When As1 Ca2 Ni1 O6 (P21/m) is calculated with r2SCAN+U, the unit cell volume is 211.0 Å³, the number of formula units Z is 2 and the volume per atom is 10.55 Å³.